Computed values

| Formula | Space group | System | Method | Calculated smallest direct gap [eV] | measured |
|---|---|---|---|---|---|
| chalcopyrite CuGaTe2 | - | uniaxially strained by +3% along [100], zero transverse strain | r2SCAN meta-GGA | 0.566 | unstrained CuGaTe2 (chalcopyrite, I-42d): band gap = 1.24 eV (direct) |
| BaPb2O3 | C2/c | at 2 GPa | DFT-LDA | 1.913 | - |
| ordered SnSe0.5S1.5 | R-3m | (0001) in-plane biaxial strain of -1.2% | HSE06 hybrid DFT | 1.598 | - |
| Sr2CdSb2 | Cmc21 | uniaxially strained by +0.5% along [001] | revM11 | 5.119 | - |